Computed values

At the r²SCAN level, La<sub>2</sub>MgFe<sub>2</sub> in Cmmm, No. 65 shows a cell volume per atom of 25 Å3/atom.
According to SevenNet-l3i5 (machine-learned potential), HgZn<sub>5</sub>Se<sub>4</sub>Te<sub>2</sub> in P31m, No. 157 has a cell volume per atom of 27 Å3/atom.
According to r²SCAN, Sr<sub>13</sub>Al<sub>6</sub>Si<sub>8</sub>O in C2/m, No. 12 has a cell volume per atom of 28 Å3/atom.
According to r²SCAN+D4, K<sub>2</sub>BrCl in P-6m2, No. 187 has a cell volume per atom of 41 Å3/atom.